Simulation summary

Crystal & Symmetry & Theory & Result \\
\hline
Rh2S3 & #60 & r2SCAN & ⟨V_Bader⟩(Rh) 14.0 Å^3; ⟨V_Bader⟩(S) 16.9 Å^3 \\
Ga2Zn2Co3 & #166 & r2SCAN & ⟨V_Bader⟩(Co) 12.4 Å^3; ⟨V_Bader⟩(Zn) 13.7 Å^3; ⟨V_Bader⟩(Ga) 12.7 Å^3 \\
Ga6IrRhBa2 & #12 & r2SCAN & ⟨V_Bader⟩(Ba) 27.1 Å^3; ⟨V_Bader⟩(Rh) 22.9 Å^3; ⟨V_Bader⟩(Ir) 26.1 Å^3; ⟨V_Bader⟩(Ga) 19.7 Å^3 \\
Pt2Ba6NBr3 & #12 & r2SCAN+rVV10 & ⟨V_Bader⟩(Ba) 28.6 Å^3; ⟨V_Bader⟩(Pt) 39.9 Å^3; ⟨V_Bader⟩(N) 21.4 Å^3; ⟨V_Bader⟩(Br) 41.1 Å^3 \\
RuScGe & #189 & r2SCAN & ⟨V_Bader⟩(Sc) 10.3 Å^3; ⟨V_Bader⟩(Ru) 19.9 Å^3; ⟨V_Bader⟩(Ge) 18.1 Å^3 \\
Ni4Ge3Si & #11 & r2SCAN & ⟨V_Bader⟩(Ni) 11.9 Å^3; ⟨V_Bader⟩(Ge) 14.4 Å^3; ⟨V_Bader⟩(Si) 12.6 Å^3 \\
Au3Ag4Mn & #12 & r2SCAN & ⟨V_Bader⟩(Mn) 12.8 Å^3; ⟨V_Bader⟩(Ag) 16.7 Å^3; ⟨V_Bader⟩(Au) 19.3 Å^3 \\
Rh4Sc5La & #123 & r2SCAN & ⟨V_Bader⟩(La) 34.5 Å^3; ⟨V_Bader⟩(Sc) 11.8 Å^3; ⟨V_Bader⟩(Rh) 24.8 Å^3 \\
TlKSiTe2Se & #12 & r2SCAN+rVV10 & ⟨V_Bader⟩(K) 23.5 Å^3; ⟨V_Bader⟩(Tl) 33.2 Å^3; ⟨V_Bader⟩(Si) 13.5 Å^3; ⟨V_Bader⟩(Te) 46.3 Å^3; ⟨V_Bader⟩(Se) 40.5 Å^3 \\
Ru3Sm2Ge5 & #72 & r2SCAN & ⟨V_Bader⟩(Sm) 17.8 Å^3; ⟨V_Bader⟩(Ru) 19.0 Å^3; ⟨V_Bader⟩(Ge) 17.2 Å^3 \\
SrScPd2Al & I-4m2 & r2SCAN & ⟨V_Bader⟩(Sr) 19.5 Å^3; ⟨V_Bader⟩(Sc) 12.2 Å^3; ⟨V_Bader⟩(Pd) 31.6 Å^3; ⟨V_Bader⟩(Al) 13.9 Å^3 \\
Y4Sb3S & #65 & r2SCAN+rVV10 & ⟨V_Bader⟩(Y) 16.6 Å^3; ⟨V_Bader⟩(Sb) 40.6 Å^3; ⟨V_Bader⟩(S) 31.5 Å^3 \\